* CaZn2P2 in P-3m1: DFT-r2SCAN cell volume (Z = 1) 95.08 Å³
* double perovskite Cs2NaFeCl6 in Fm-3m: revTPSS unit-cell volume 1132 Å³, number of atoms in the cell 40
* Mg2Ga2O5 in P-3m1: DFT-r2SCAN cell volume V 97.02 Å³, number of formula units Z 1
* rock-salt CeN: PBE+D3 unit cell volume (8 atoms) 126.3 Å³